First-principles data

| formula | symmetry | functional | unit cell volume (6 atoms) [Å³] |
|---|---|---|---|
| CdTe | P6422, #181 | MACE-MPA-0 (machine-learned potential) | 193.0 |